DFT results

Within r2SCAN, ruarsite (RuAsS) (at 600 K) is found to have a cubic forces at classical thermal displacements percent of harmonic of 16, a four phonon percent of heat carrying phonons scattering of 4 and a tunnelling percent of conductivity of 1.